Calculated properties

At the r²SCAN level, monoclinic Li2UV2S6 (C2/m) shows a principal component of the electric field gradient at the lithium site of -0.016 ×10²¹ V/m², an EFG asymmetry parameter η at the Li site of 0.41, a modulus of the lithium nuclear quadrupole coupling e²Qq/h of 0.015 MHz, a highest nuclear quadrupole resonance frequency of lithium of 0.008 MHz, a principal component of the electric field gradient at the vanadium site of -3.29 ×10²¹ V/m² and an EFG asymmetry parameter η at the V site of 0.77.
According to r2SCAN+rVV10, Rb2Sc2NpSe6 (C2/m) has a principal component of the electric field gradient at the rubidium site of -5.50 ×10²¹ V/m², an EFG asymmetry parameter η at the Rb site of 0.05, a modulus of the rubidium nuclear quadrupole coupling e²Qq/h of 17.8 MHz, a highest nuclear quadrupole resonance frequency of rubidium of 8.88 MHz, a principal component of the electric field gradient at the scandium site of 0.13 ×10²¹ V/m² and an EFG asymmetry parameter η at the Sc site of 0.31.